compound; space group; method; V/N [Å^3/atom]
AtC2Cs2F3KO6Pb2Tl; P-6m2; DFT-r2SCAN; 22
B3Ca4N6Na; Im-3m; r2SCAN+rVV10; 13
MoNb2V3; R-3m; SevenNet-0 (machine-learned potential); 16
Co6FePd; Cmmm; PET-OMat-S (machine-learned potential); 12